monoclinic NpPS in No. 8
functional: HSE06
calculated E$_g$: 0.21 eV

orthorhombic Ti$_2$Cr in No. 63
functional: HSE06
calculated E$_g$: 0.00 eV

monoclinic WIr$_2$ in No. 12
functional: HSE06
calculated E$_g$: 0.00 eV

monoclinic LiPaBr$_4$ in No. 12
functional: HSE06
calculated E$_g$: 0.91 eV

rhombohedral CsTmS$_2$ in No. 166
functional: HSE06
remark: 4f levels left out
calculated E$_g$: 3.00 eV

monoclinic Ba$_2$O(SO$_4$) in No. 12
functional: r2SCAN
calculated E$_g$: 4.00 eV

trigonal Sr2YMn2FeO9 in P-3c1, trigonal
functional: HSE06
calculated E$_g$: 3.04 eV

CdSbS2Br in C2/m
functional: HSE06
calculated E$_g$: 2.33 eV